{"formula": "LaY3Ag4", "sg": "#123", "xc": "DFT-r2SCAN", "m(La) [Bohr magnetons]": 0.07}
{"formula": "Li3U3VSe8", "sg": "R-3m", "xc": "DFT-r2SCAN", "m(U) [Bohr magnetons]": 2.31, "m(V) [Bohr magnetons]": 2.36}